## In₈HgCdSb₈Se₂ (Cm)
PBEsol results
volume of the conventional unit cell: 1343 Å³
number of formula units Z: 2

## NiMgLi₂F₇ (Imma)
PBE+U results
volume of the conventional unit cell: 507.8 Å³
number of atoms in the cell: 44

## Y2SeS (R-3m)
PBE results
volume of the conventional unit cell (hexagonal axes): 271.7 Å³
number of atoms in the cell: 12

## CoPd₂Mn (I4/mmm)
SevenNet-l3i5 (machine-learned potential) results
volume of the conventional unit cell: 112.4 Å³
number of formula units Z: 2
volume per atom: 14.05 Å³

## Y₄CBiSb (Cmcm)
HSE06 results
volume of the conventional unit cell (28 atoms): 728.4 Å³
volume per atom: 26.01 Å³

## NbZrSrBaO₆ (P4mm)
PBE results
volume of the conventional unit cell (10 atoms): 143.1 Å³
volume per atom: 14.31 Å³

## příbramite (CuSbSe2) (Pnma)
PBE+D3(BJ) results
volume of the conventional unit cell (16 atoms): 367.9 Å³

## SrCaO₄ (I422)
vdW-DF2 results
volume of the conventional unit cell: 163.7 Å³
number of atoms in the cell: 12

## BiTlTe₂ (R3̄m)
r2SCAN results
volume of the conventional unit cell (hexagonal axes, Z = 3): 427.7 Å³

## Cs₆OTe₂ (Fm3̄m)
MACE-MPA-0 (machine-learned potential) results
volume of the conventional unit cell: 1600 Å³
number of atoms in the cell: 36

## Sn₂CGe (P6₃mc)
PET-OMat-S (machine-learned potential) results
volume of the conventional unit cell: 182.4 Å³
number of atoms in the cell: 8
volume per atom: 22.80 Å³

## In₃Cd₃Pd₂ (Amm2)
PBEsol results
remark: doubtful: it relaxed to a cell whose proportions differ from the given one's by over 8%
volume of the conventional unit cell: 316.5 Å³
number of formula units Z: 2
volume per atom: 19.78 Å³

## HgCd₃Se₄ (Pm)
Stillinger-Weber (force field) results
volume of the conventional unit cell: 222.4 Å³
number of formula units Z: 1
volume per atom: 27.80 Å³

## Sn₅Ge₃Si₂ (Cm)
GFN1-xTB (tight binding) results
volume of the conventional unit cell (20 atoms): 558.4 Å³

## Hf2SnSb3 (P-4m2)
r²SCAN+rVV10 results
volume of the conventional unit cell: 141.2 Å³
number of atoms in the cell: 6

## Ti6Co2NiPd3 (Cmmm)
HSE12 results
volume of the conventional unit cell (24 atoms): 336.6 Å³